{"formula": "V5B2As", "sg": "I4/mcm", "xc": "r2SCAN", "formation energy [eV per atom]": -0.78}
{"formula": "Zr18Co5Sn4", "sg": "Pm", "xc": "r2SCAN", "formation energy [eV per atom]": -0.33}
{"formula": "spinel ZnRh2O4", "xc": "r2SCAN", "formation energy [eV per atom]": -1.15}
{"formula": "La2AlWN5", "sg": "P212121", "xc": "r2SCAN", "formation energy [eV per atom]": -1.33}
{"formula": "TiMnIr2", "sg": "Fm-3m", "xc": "r2SCAN", "formation energy [eV per atom]": -0.78}
{"formula": "Ag2Al6AsP3S4", "sg": "P2/m", "xc": "r2SCAN", "formation energy [eV per atom]": -0.79}
{"formula": "Ga6N3P2As", "sg": "Pmm2", "xc": "MS-PBEl", "formation energy [eV per atom]": -0.15}
{"formula": "SbBTe", "sg": "R-3m", "xc": "HSE06", "remark": "doubtful: it includes the strain energy of another functional's geometry", "formation energy [eV per atom]": 0.58}
{"formula": "LiYS2", "sg": "I4_1/amd", "xc": "HSE06", "remark": "doubtful: it includes the strain energy of another functional's geometry", "formation energy [eV per atom]": -2.04}
{"formula": "Pt2In2Ga", "sg": "Immm", "xc": "r2SCAN", "formation energy [eV per atom]": -0.55}
{"formula": "Na3Pb2NbSe6", "sg": "C2/m", "xc": "r²SCAN+rVV10", "formation energy [eV per atom]": -0.98}
{"formula": "PuO(OH)", "sg": "P2_1/m", "xc": "r2SCAN", "formation energy [eV per atom]": -2.56}
{"formula": "La3Ce2NpN6", "sg": "C2/m", "xc": "r2SCAN", "formation energy [eV per atom]": -1.61}
{"formula": "NaGaSe2", "sg": "I-42d", "xc": "r²SCAN+rVV10", "formation energy [eV per atom]": -1.00}
{"formula": "Ni5Pt7", "sg": "Pm", "xc": "r2SCAN", "formation energy [eV per atom]": -0.08}
{"formula": "W8Cr", "sg": "R-3", "xc": "r2SCAN", "formation energy [eV per atom]": 0.07}
{"formula": "LaCu0.5Pd1.5Si2", "sg": "I4/mmm", "case": "random alloy", "xc": "r2SCAN", "formation energy [eV per atom]": -0.88}
{"formula": "Co4NbNTe4", "sg": "I4/m", "xc": "r2SCAN", "formation energy [eV per atom]": -0.13}
{"formula": "YMg5Al9C10", "sg": "Cm", "xc": "r²SCANh", "formation energy [eV per atom]": -0.20}
{"formula": "Ba3WO6", "sg": "P21/c", "xc": "r2SCAN", "formation energy [eV per atom]": -2.91}
{"formula": "ZrTi2C", "sg": "R-3m", "xc": "r2SCAN", "formation energy [eV per atom]": -0.52}
{"formula": "C4H4Mn3O10P2", "sg": "P-1", "xc": "r²SCAN+U+rVV10", "formation energy [eV per atom]": -1.52}
{"formula": "TiMo2Zr6N3", "sg": "C2/m", "xc": "WC", "remark": "doubtful: it includes the strain energy of another functional's geometry", "formation energy [eV per atom]": -0.86}
{"formula": "Ba4Pt", "sg": "Pm-3m", "xc": "r2SCAN", "formation energy [eV per atom]": -0.42}
{"formula": "BaOs4Si4", "sg": "I4/m", "xc": "r2SCAN", "formation energy [eV per atom]": -0.45}
{"formula": "TiNbRu4Rh2Al4", "sg": "C2/m", "xc": "MS-PBEl", "formation energy [eV per atom]": -0.86}
{"formula": "Ba2AuSi", "sg": "R3m", "xc": "PBEsol", "formation energy [eV per atom]": -0.54}
{"formula": "CsSb2F7", "sg": "C2/c", "xc": "r2SCAN", "formation energy [eV per atom]": -2.66}
{"formula": "Ba6RhAs2Br3", "sg": "C2/m", "xc": "r²SCAN+rVV10", "formation energy [eV per atom]": -1.64}
{"formula": "HfZrSe", "sg": "P4/nmm", "xc": "r2SCAN", "formation energy [eV per atom]": -0.88}
{"formula": "Ni6PdAl", "sg": "P4/mmm", "xc": "r2SCAN", "formation energy [eV per atom]": -0.17}
{"formula": "LaPdZnSi2", "sg": "I-4m2", "xc": "r2SCAN", "formation energy [eV per atom]": -0.80}